Calculated properties

Calculations on tetragonal UAuAs₂ [P4/nmm, #129] with optB88-vdW (remark: another spin order may be lower) yield a net magnetic moment of 2.09 μB per formula unit.

With DFT-LDA, we obtain for cubic BaFeO₃ [Pm3̄m, #221] a magnetic moment of 3.51 μB/formula unit.

With r2SCAN+rVV10, we obtain for Pb13Bi10Te15 [R3m] a magnetic moment of 0.00 μB/formula unit.

With DFT (r2SCAN), we obtain for orthorhombic ThFe₃Al₂ [Cmmm, #65] a total magnetic moment of 7.17 μB per formula unit.